DFT results

When triclinic C<sub>18</sub>H<sub>13</sub>Cl<sub>2</sub>NO<sub>3</sub> [P-1, #2] is calculated with r2SCAN+rVV10, the electric field gradient (EFG) V<sub>zz</sub> at nitrogen nuclei is -8.15 ×10²¹ V/m², the N quadrupolar asymmetry parameter η<sub>Q</sub> is 0.01, the magnitude of the N quadrupole coupling constant is 4.03 MHz and the position of the highest-frequency peak in the nitrogen NQR spectrum is 3.03 MHz.
When monoclinic C<sub>11</sub>H<sub>12</sub>N<sub>2</sub>O [P2<sub>1</sub>, #4] is calculated with r2SCAN+rVV10, the electric field gradient (EFG) V<sub>zz</sub> at oxygen nuclei is -15.2 ×10²¹ V/m², the O quadrupolar asymmetry parameter η<sub>Q</sub> is 0.20, the magnitude of the O quadrupole coupling constant is 9.42 MHz and the position of the highest-frequency peak in the oxygen NQR spectrum is 2.80 MHz.
We ran r2SCAN+rVV10 on hexagonal La<sub>6</sub>FeTe<sub>2</sub> [P-62m, #189] and found that its electric field gradient (EFG) V<sub>zz</sub> at iron nuclei is 1.67 ×10²¹ V/m², its Fe quadrupolar asymmetry parameter η<sub>Q</sub> is 0.76, its electric field gradient (EFG) V<sub>zz</sub> at tellurium nuclei is -6.22 ×10²¹ V/m² and its Te quadrupolar asymmetry parameter η<sub>Q</sub> is 0.02.
We ran DFT (r2SCAN) on orthorhombic Y<sub>3</sub>CAs [Cmcm, #63] and found that its electric field gradient (EFG) V<sub>zz</sub> at carbon nuclei is -0.34 ×10²¹ V/m², its C quadrupolar asymmetry parameter η<sub>Q</sub> is 0.70, its electric field gradient (EFG) V<sub>zz</sub> at arsenic nuclei is -7.99 ×10²¹ V/m², its As quadrupolar asymmetry parameter η<sub>Q</sub> is 0.44, its magnitude of the As quadrupole coupling constant is 60.1 MHz and its position of the highest-frequency peak in the arsenic NQR spectrum is 31.0 MHz.
When orthorhombic ZrSn<sub>2</sub> [Fddd, #70] is calculated with DFT (r2SCAN), the electric field gradient (EFG) V<sub>zz</sub> at zirconium nuclei is -2.32 ×10²¹ V/m², the Zr quadrupolar asymmetry parameter η<sub>Q</sub> is 0.10, the magnitude of the Zr quadrupole coupling constant is 9.87 MHz, the position of the highest-frequency peak in the zirconium NQR spectrum is 2.96 MHz, the electric field gradient (EFG) V<sub>zz</sub> at tin nuclei is -15.6 ×10²¹ V/m² and the Sn quadrupolar asymmetry parameter η<sub>Q</sub> is 0.57.
We ran DFT (r2SCAN) on tetragonal Nb<sub>2</sub>RuPd [P4/mmm, #123] and found that its electric field gradient (EFG) V<sub>zz</sub> at niobium nuclei is 1.26 ×10²¹ V/m², its Nb quadrupolar asymmetry parameter η<sub>Q</sub> is 0.69, its magnitude of the Nb quadrupole coupling constant is 9.71 MHz, its position of the highest-frequency peak in the niobium NQR spectrum is 1.55 MHz, its electric field gradient (EFG) V<sub>zz</sub> at ruthenium nuclei is 2.18 ×10²¹ V/m² and its Ru quadrupolar asymmetry parameter η<sub>Q</sub> is 0.00.
We ran r2SCAN+rVV10 on tetragonal LiCuIn<sub>2</sub>Te<sub>4</sub> [I-4, #82] and found that its electric field gradient (EFG) V<sub>zz</sub> at lithium nuclei is 0.00 ×10²¹ V/m², its electric field gradient (EFG) V<sub>zz</sub> at copper nuclei is 0.50 ×10²¹ V/m², its Cu quadrupolar asymmetry parameter η<sub>Q</sub> is 0.00, its magnitude of the Cu quadrupole coupling constant is 2.64 MHz, its position of the highest-frequency peak in the copper NQR spectrum is 1.32 MHz and its electric field gradient (EFG) V<sub>zz</sub> at tellurium nuclei is -33.1 ×10²¹ V/m².
When orthorhombic TaVMo<sub>6</sub> [Cmmm, #65] is calculated with DFT (r2SCAN), the electric field gradient (EFG) V<sub>zz</sub> at tantalum nuclei is 1.16 ×10²¹ V/m², the Ta quadrupolar asymmetry parameter η<sub>Q</sub> is 0.20, the magnitude of the Ta quadrupole coupling constant is 89.0 MHz, the position of the highest-frequency peak in the tantalum NQR spectrum is 19.0 MHz, the electric field gradient (EFG) V<sub>zz</sub> at vanadium nuclei is -0.58 ×10²¹ V/m² and the V quadrupolar asymmetry parameter η<sub>Q</sub> is 0.46.
When monoclinic NaGa<sub>2</sub>PaCl<sub>8</sub> [P2/m, #10] is calculated with r2SCAN+rVV10, the electric field gradient (EFG) V<sub>zz</sub> at sodium nuclei is -0.69 ×10²¹ V/m², the Na quadrupolar asymmetry parameter η<sub>Q</sub> is 0.63, the magnitude of the Na quadrupole coupling constant is 1.75 MHz, the position of the highest-frequency peak in the sodium NQR spectrum is 0.929 MHz, the electric field gradient (EFG) V<sub>zz</sub> at gallium nuclei is 6.70 ×10²¹ V/m² and the Ga quadrupolar asymmetry parameter η<sub>Q</sub> is 0.51.
We ran DFT (r2SCAN) on tetragonal Li<sub>2</sub>Ag<sub>4</sub>InGa [P4/mmm, #123] and found that its electric field gradient (EFG) V<sub>zz</sub> at gallium nuclei is 1.36 ×10²¹ V/m², its Ga quadrupolar asymmetry parameter η<sub>Q</sub> is 0.00, its magnitude of the Ga quadrupole coupling constant is 5.62 MHz and its position of the highest-frequency peak in the gallium NQR spectrum is 2.81 MHz.
We ran DFT (r2SCAN) on orthorhombic Ag<sub>5</sub>Au<sub>2</sub>Ge [Pbam, #55] and found that its electric field gradient (EFG) V<sub>zz</sub> at germanium nuclei is -0.86 ×10²¹ V/m², its Ge quadrupolar asymmetry parameter η<sub>Q</sub> is 0.11, its magnitude of the Ge quadrupole coupling constant is 4.10 MHz and its position of the highest-frequency peak in the germanium NQR spectrum is 0.683 MHz.
When monoclinic RbScSnTe<sub>3</sub> [P2<sub>1</sub>/m, #11] is calculated with r2SCAN+rVV10, the electric field gradient (EFG) V<sub>zz</sub> at rubidium nuclei is -2.82 ×10²¹ V/m², the Rb quadrupolar asymmetry parameter η<sub>Q</sub> is 0.28, the magnitude of the Rb quadrupole coupling constant is 9.11 MHz, the position of the highest-frequency peak in the rubidium NQR spectrum is 4.62 MHz, the electric field gradient (EFG) V<sub>zz</sub> at scandium nuclei is -0.67 ×10²¹ V/m² and the Sc quadrupolar asymmetry parameter η<sub>Q</sub> is 0.62.
We ran DFT (r2SCAN) on monoclinic Ce<sub>6</sub>Ru<sub>2</sub>Pb [C2/m, #12] and found that its electric field gradient (EFG) V<sub>zz</sub> at ruthenium nuclei is 19.8 ×10²¹ V/m², its Ru quadrupolar asymmetry parameter η<sub>Q</sub> is 0.12, its magnitude of the Ru quadrupole coupling constant is 221 MHz, its position of the highest-frequency peak in the ruthenium NQR spectrum is 66.0 MHz, its electric field gradient (EFG) V<sub>zz</sub> at lead nuclei is -11.7 ×10²¹ V/m² and its Pb quadrupolar asymmetry parameter η<sub>Q</sub> is 0.64.
When hexagonal LaCo<sub>2</sub>Ga<sub>9</sub> [P6/mmm, #191] is calculated with DFT (r2SCAN), the electric field gradient (EFG) V<sub>zz</sub> at lanthanum nuclei is -3.17 ×10²¹ V/m², the La quadrupolar asymmetry parameter η<sub>Q</sub> is 0.00, the magnitude of the La quadrupole coupling constant is 15.8 MHz, the position of the highest-frequency peak in the lanthanum NQR spectrum is 3.39 MHz, the electric field gradient (EFG) V<sub>zz</sub> at cobalt nuclei is -1.93 ×10²¹ V/m² and the Co quadrupolar asymmetry parameter η<sub>Q</sub> is 0.00.
When tetragonal Ba<sub>2</sub>Al<sub>7</sub>Sn [P-4m2, #115] is calculated with DFT (r2SCAN), the electric field gradient (EFG) V<sub>zz</sub> at barium nuclei is 2.80 ×10²¹ V/m², the Ba quadrupolar asymmetry parameter η<sub>Q</sub> is 0.59, the magnitude of the Ba quadrupole coupling constant is 16.0 MHz, the position of the highest-frequency peak in the barium NQR spectrum is 8.43 MHz, the electric field gradient (EFG) V<sub>zz</sub> at tin nuclei is -14.3 ×10²¹ V/m² and the Sn quadrupolar asymmetry parameter η<sub>Q</sub> is 0.00.
We ran r2SCAN+U on SrMnP2O7 [P21/c] and found that its electric field gradient (EFG) V<sub>zz</sub> at strontium nuclei is 2.34 ×10²¹ V/m², its Sr quadrupolar asymmetry parameter η<sub>Q</sub> is 0.45, its magnitude of the Sr quadrupole coupling constant is 17.3 MHz, its position of the highest-frequency peak in the strontium NQR spectrum is 2.83 MHz, its electric field gradient (EFG) V<sub>zz</sub> at manganese nuclei is 6.36 ×10²¹ V/m² and its Mn quadrupolar asymmetry parameter η<sub>Q</sub> is 0.35.
When triclinic C<sub>18</sub>H<sub>16</sub>FeNO<sub>3</sub>Re [P-1, #2] is calculated with r2SCAN+rVV10, the electric field gradient (EFG) V<sub>zz</sub> at nitrogen nuclei is -6.46 ×10²¹ V/m², the N quadrupolar asymmetry parameter η<sub>Q</sub> is 0.14, the magnitude of the N quadrupole coupling constant is 3.19 MHz, the position of the highest-frequency peak in the nitrogen NQR spectrum is 2.51 MHz, the electric field gradient (EFG) V<sub>zz</sub> at rhenium nuclei is 32.9 ×10²¹ V/m² and the Re quadrupolar asymmetry parameter η<sub>Q</sub> is 0.19.
We ran DFT (r2SCAN) on monoclinic Ba<sub>3</sub>In<sub>2</sub>Ga<sub>2</sub> [C2/m, #12] and found that its electric field gradient (EFG) V<sub>zz</sub> at indium nuclei is -11.6 ×10²¹ V/m², its In quadrupolar asymmetry parameter η<sub>Q</sub> is 1, its magnitude of the In quadrupole coupling constant is 217 MHz, its position of the highest-frequency peak in the indium NQR spectrum is 33.1 MHz, its electric field gradient (EFG) V<sub>zz</sub> at gallium nuclei is 3.61 ×10²¹ V/m² and its Ga quadrupolar asymmetry parameter η<sub>Q</sub> is 0.47.
When tetragonal LaPtGa<sub>3</sub> [I-4m2, #119] is calculated with DFT (r2SCAN), the electric field gradient (EFG) V<sub>zz</sub> at lanthanum nuclei is 0.74 ×10²¹ V/m², the La quadrupolar asymmetry parameter η<sub>Q</sub> is 0.00, the magnitude of the La quadrupole coupling constant is 3.71 MHz and the position of the highest-frequency peak in the lanthanum NQR spectrum is 0.795 MHz.
We ran r2SCAN+rVV10 on cubic Cs<sub>2</sub>ReI<sub>6</sub> [Fm-3m, #225] and found that its electric field gradient (EFG) V<sub>zz</sub> at cesium nuclei is 0.03 ×10²¹ V/m², its Cs quadrupolar asymmetry parameter η<sub>Q</sub> is 0.00, its magnitude of the Cs quadrupole coupling constant is 0.0025 MHz, its position of the highest-frequency peak in the cesium NQR spectrum is 0.0005 MHz, its electric field gradient (EFG) V<sub>zz</sub> at iodine nuclei is 48.9 ×10²¹ V/m² and its I quadrupolar asymmetry parameter η<sub>Q</sub> is 0.00.
We ran DFT (r2SCAN) on tetragonal BaSrCa<sub>2</sub>Pt [P4/mmm, #123] and found that its electric field gradient (EFG) V<sub>zz</sub> at barium nuclei is -9.24 ×10²¹ V/m², its Ba quadrupolar asymmetry parameter η<sub>Q</sub> is 0.00, its magnitude of the Ba quadrupole coupling constant is 52.7 MHz, its position of the highest-frequency peak in the barium NQR spectrum is 26.4 MHz, its electric field gradient (EFG) V<sub>zz</sub> at strontium nuclei is -1.11 ×10²¹ V/m² and its Sr quadrupolar asymmetry parameter η<sub>Q</sub> is 0.00.
When orthorhombic Mg<sub>2</sub>Pt<sub>3</sub>Al [Cmmm, #65] is calculated with DFT (r2SCAN), the electric field gradient (EFG) V<sub>zz</sub> at aluminum nuclei is -0.39 ×10²¹ V/m², the Al quadrupolar asymmetry parameter η<sub>Q</sub> is 0.43, the magnitude of the Al quadrupole coupling constant is 1.39 MHz and the position of the highest-frequency peak in the aluminum NQR spectrum is 0.403 MHz.
When trigonal TaNbInC [P-3m1, #164] is calculated with DFT (r2SCAN), the electric field gradient (EFG) V<sub>zz</sub> at tantalum nuclei is 10.2 ×10²¹ V/m², the Ta quadrupolar asymmetry parameter η<sub>Q</sub> is 0.00, the magnitude of the Ta quadrupole coupling constant is 783 MHz, the position of the highest-frequency peak in the tantalum NQR spectrum is 168 MHz, the electric field gradient (EFG) V<sub>zz</sub> at niobium nuclei is 4.31 ×10²¹ V/m² and the Nb quadrupolar asymmetry parameter η<sub>Q</sub> is 0.00.
We ran DFT (r2SCAN) on TiCrP [Pnma] and found that its electric field gradient (EFG) V<sub>zz</sub> at titanium nuclei is -1.72 ×10²¹ V/m², its Ti quadrupolar asymmetry parameter η<sub>Q</sub> is 0.36, its magnitude of the Ti quadrupole coupling constant is 10.3 MHz, its position of the highest-frequency peak in the titanium NQR spectrum is 2.18 MHz, its electric field gradient (EFG) V<sub>zz</sub> at chromium nuclei is 2.13 ×10²¹ V/m² and its Cr quadrupolar asymmetry parameter η<sub>Q</sub> is 0.25.